Computed values

At the r2SCAN meta-GGA level, Sr2Pd4SnSb3 [P-4m2] shows a ΔE_hull of 0.0 meV/atom, a cohesive energy of 3.91 eV atom⁻¹, a density of states at the Fermi level of 0.47 per eV per atom, a Sommerfeld parameter γ from the bare DOS at E_F of 11.2 mJ/(mol K²), a mass per unit volume of 7.73 g/cc and a formation energy with SOC of -0.816 eV atom⁻¹. At the r2SCAN meta-GGA level, Mo13Cr3 [Amm2] shows a ΔE_hull of 88 meV/atom, a cohesive energy of 5.14 eV atom⁻¹, a density of states at the Fermi level of 0.41 per eV per atom, a Sommerfeld parameter γ from the bare DOS at E_F of 15.4 mJ/(mol K²) and a mass per unit volume of 9.64 g/cc. At the PBEsol+DMFT level, SrRuIrSe6 [P312] shows a coefficient of the T-linear term in the electronic heat capacity of 10.476 mJ/(mol K²). At the r2SCAN+rVV10 level, amorphous Si45As25Se30 (remark: a learned potential made the glass) shows a vibrational entropy (300 K) of 3.64 k_B per atom and a zero point energy E_ZP of 43.0 meV/atom. According to r2SCAN+U, kieserite-type CoSeO4·H2O has a constant-volume heat capacity (Cv, 50 K) of 23.4 J/(mol K), a constant-volume heat capacity (Cv, 100 K) of 60.3 J/(mol K), a constant-volume heat capacity (Cv, 200 K) of 109.8 J/(mol K), a constant-volume heat capacity (Cv, 298 K) of 139.5 J/(mol K), a constant-volume heat capacity (Cv, 600 K) of 180.9 J/(mol K) and a constant-volume heat capacity (Cv, 1000 K) of 199.8 J/(mol K). At the r2SCAN+rVV10 level, amorphous B46N46H8 at 2.595 g/cm³ (remark: a learned potential made the glass) shows a vibrational entropy (300 K) of 0.729 k_B per atom and a zero point energy E_ZP of 159 meV/atom. According to r2SCAN meta-GGA, MgAgZn [Immm] has a ΔE_hull of 52 meV/atom, a cohesive energy of 2.14 eV atom⁻¹, a density of states at the Fermi level of 0.28 per eV per atom, a Sommerfeld parameter γ from the bare DOS at E_F of 1.95 mJ/(mol K²) and a mass per unit volume of 6.35 g/cc. At the r2SCAN, harmonic level, TaCo2B2 [I4/mmm] shows a vibrational entropy S_vib at 298 K (r2SCAN) of 94.0 J/(mol K), a highest Γ-point phonon frequency without LO-TO splitting (r2SCAN) of 665 cm⁻¹, a most negative vibrational frequency with the r2SCAN meta-GGA (0 if all frequencies are real) of 0 cm⁻¹, a lowest Γ-point optical phonon frequency (r2SCAN, negative if imaginary) of 157 cm⁻¹, an average phonon frequency (r2SCAN) of 359 cm⁻¹ and a zero-point energy (r2SCAN) of 66.8 meV/atom. At the r2SCAN meta-GGA level, NbCoGa [P63/mmc] shows a ΔE_hull of 124 meV/atom, a cohesive energy of 4.92 eV atom⁻¹, a density of states at the Fermi level of 0.58 per eV per atom, a Sommerfeld parameter γ from the bare DOS at E_F of 4.11 mJ/(mol K²) and a mass per unit volume of 8.63 g/cc. At the r2SCAN+rVV10 level, CsCuScTe3 [P21/m] shows a ΔE_hull of 17 meV/atom, a cohesive energy of 3.79 eV atom⁻¹, a density of states at the Fermi level of 0.35 per eV per atom, a Sommerfeld parameter γ from the bare DOS at E_F of 4.92 mJ/(mol K²), a mass per unit volume of 5.23 g/cc and a formation energy with SOC of -1.017 eV atom⁻¹. At the PET-OMAD-S (machine-learned potential) level, La2O2Te [I4/mmm] shows a lowest optical phonon frequency at Γ (imaginary shown as negative) of 63.71 cm⁻¹, a coefficient of linear expansion at room temperature averaged over the three principal axes of 17.22 ×10⁻⁶ K⁻¹, an in-plane (⊥ c) coefficient of linear thermal expansion at room temperature of -4.436 ×10⁻⁶ K⁻¹, a linear expansion coefficient α_∥c at room temperature of 60.52 ×10⁻⁶ K⁻¹, a Grüneisen coefficient at a temperature of 300 K of 1.887 and a C_p at room temperature of 117.50 J/(mol K). At the PBEsol+DMFT level, MoRh4 [I4/mmm] shows a coefficient of the T-linear term in the electronic heat capacity of 16.890 mJ/(mol K²). At the first-order quasi-harmonic phonons in HSE06 (with r2SCAN's k-mesh correction) level, YScSiO5 [C2/c] shows an average linear thermal expansion coefficient at room temperature (HSE06) of 5.5 ×10⁻⁶ K⁻¹, a mean linear thermal expansion coefficient from 300 to 1000 K calculated with HSE06 of 6.8 ×10⁻⁶ K⁻¹, an average Grüneisen parameter at room temperature (HSE06) of 0.90, an isochoric temperature derivative of pressure at room temperature from the HSE06 hybrid functional of 2.10 MPa/K, a K_R (300 K, HSE06) of 126.3 GPa and a C_p(300 K) from HSE06 of 141.6 J/(mol K). According to r2SCAN meta-GGA, ordered Hf0.5Zr0.5AsTe [Imm2] has a ΔE_hull of 18 meV/atom, a cohesive energy of 4.68 eV atom⁻¹, a density of states at the Fermi level of 0.12 per eV per atom, a Sommerfeld parameter γ from the bare DOS at E_F of 0.87 mJ/(mol K²), a mass per unit volume of 7.85 g/cc and a formation energy with SOC of -0.956 eV atom⁻¹. At the r2SCAN meta-GGA level, A-site-ordered perovskite YCu3Mn4O12 [Im-3] shows a ΔE_hull of 4 meV/atom, a cohesive energy of 5.06 eV atom⁻¹, a density of states at the Fermi level of 0.20 per eV per atom, a Sommerfeld parameter γ from the bare DOS at E_F of 9.6 mJ/(mol K²) and a mass per unit volume of 6.07 g/cc. At the r2SCAN, quasi-harmonic to first order, at constant pressure, with the electrons' part, if any level, LaNbO4 [P2/c] shows a heat capacity at constant pressure at room temperature (r2SCAN) of 118.2 J/(mol K).